Calculated properties

According to PBEsol+DMFT, PdZrSi in Pnma, No. 62 (under 4 GPa pressure) has a linear specific heat coefficient γ of 0.507 mJ/(mol K²).
At the PBEsol+DMFT level, V3Te2Se4 in Cm, No. 8 (uniaxial strain ∥ [010]: -2%) shows a linear specific heat coefficient γ of 18.936 mJ/(mol K²).
According to PBEsol+DMFT, CuNi3 in Pmmn, No. 59 has a linear specific heat coefficient γ of 65.00 mJ/(mol K²).
At the PBEsol+DMFT level, Al5CoIr4 in P4/mmm, No. 123 (-1.2% (001) biaxial strain) shows a linear specific heat coefficient γ of 8.72 mJ/(mol K²).
At the PBEsol+DMFT level, AlMo in P4/nmm, No. 129 shows a linear specific heat coefficient γ of 2.426 mJ/(mol K²).
At the PBEsol+DMFT level, Sn2Fe3 in R-3m, No. 166 (+3% (0001) biaxial strain, out-of-plane dimension fixed) shows a linear specific heat coefficient γ of 136.40 mJ/(mol K²).
According to PBEsol+DMFT, VFe3 in Pm-3m has a linear specific heat coefficient γ of 49.36 mJ/(mol K²).
According to PBEsol+DMFT, CuCo4 in I4/m, No. 87 (at the lattice parameters of Ir4Cu) has a linear specific heat coefficient γ of 263.25 mJ/(mol K²).
At the PBEsol+DMFT level, AuNi2La2 in Cmmm, No. 65 shows a linear specific heat coefficient γ of 12.340 mJ/(mol K²).
At the PBEsol+DMFT level, Ir2CoTa in I-4m2, No. 119 shows a linear specific heat coefficient γ of 9.844 mJ/(mol K²).
At the PBEsol+DMFT level, Al3Rh2Mn in P4/mmm, No. 123 (at the lattice parameters of MnCo2Al3) shows a linear specific heat coefficient γ of 35.328 mJ/(mol K²).
According to PBEsol+DMFT, Ga2ZnPd2Sc in P-3m1, No. 164 has a linear specific heat coefficient γ of 6.444 mJ/(mol K²).
According to PBEsol+DMFT, B2 AlFe (+2% strain along the [110] axis, no transverse cell relaxation) has a linear specific heat coefficient γ of 12.038 mJ/(mol K²).
At the PBEsol+DMFT level, GaNiMg2O6 in R3, No. 146 (+1% (0001) biaxial strain, out-of-plane dimension fixed) shows a linear specific heat coefficient γ of 8.20 mJ/(mol K²).
According to PBEsol+DMFT, Ir2RuSi2 in P-3m1, No. 164 has a linear specific heat coefficient γ of 7.030 mJ/(mol K²).
According to PBEsol+DMFT, Fe2YGeP in I4mm, No. 107 (uniaxial strain ∥ [110]: -1.2%) has a linear specific heat coefficient γ of 8.365 mJ/(mol K²).
According to PBEsol+DMFT, NiInCo4 in P-6m2, No. 187 has a linear specific heat coefficient γ of 136.80 mJ/(mol K²).
At the PBEsol+DMFT level, Al3Co2 in I4/mmm, No. 139 (under 1.5 GPa pressure) shows a linear specific heat coefficient γ of 18.675 mJ/(mol K²).
According to PBEsol+DMFT, Cr2AlC in R-3m has a linear specific heat coefficient γ of 23.008 mJ/(mol K²). Experimentally, Cr2AlC (Cr2AlC type, P63/mmc) has a Sommerfeld coefficient of 17.148 mJ/(mol K²) (specific heat).
According to PBEsol+DMFT, CdPt2Rh in C2/m, No. 12 has a linear specific heat coefficient γ of 8.944 mJ/(mol K²).
At the PBEsol+DMFT level, Zr2TiHfO2 in P1, No. 1 (under 4.5 GPa pressure) shows a linear specific heat coefficient γ of 4.728 mJ/(mol K²).
According to PBEsol+DMFT, NbO in Pm-3m, No. 221 (+3% (110) biaxial strain, out-of-plane dimension fixed) has a linear specific heat coefficient γ of 3.078 mJ/(mol K²). Experiment gives unstrained NbO (ordered defect NaCl, Pm-3m) a Sommerfeld coefficient of 2.48 mJ/(mol K²).
At the PBEsol+DMFT level, WV3CN2 in Imm2, No. 44 (+2.4% (010) biaxial strain) shows a linear specific heat coefficient γ of 15.603 mJ/(mol K²).
At the PBEsol+DMFT level, Nb3Hg in Pm-3n shows a linear specific heat coefficient γ of 19.960 mJ/(mol K²).